Compound & Space group & System & Theory & Remark & Result \\
\hline
rhombohedral W2Fe3Al2 & R3m, rhombohedral & point defect Ru_Fe (site 3 of 3), 1 in 12 & mBEEF & doubtful: it includes the strain energy of another functional's geometry & substitutional energy -0.19 eV \\
trigonal Pt2GaSe3 & P-3m1, trigonal & - & r2SCAN+rVV10 & - & volume per atom 19.9 A^3/atom \\
Al4AsP3 & Pmm2 & - & PBEsol & - & conduction-band effective mass 0.30 m0 \\
cubic Nb3Mo & Fm-3m, cubic & - & r²SCAN & - & Nb 4d electron count per atom (filled states) 4.2; normalized first moment of the occupied Nb 4d projected density of states about EF -1.79 eV; Mo 4d electron count per atom (filled states) 5.2; normalized first moment of the occupied Mo 4d projected density of states about EF -1.88 eV \\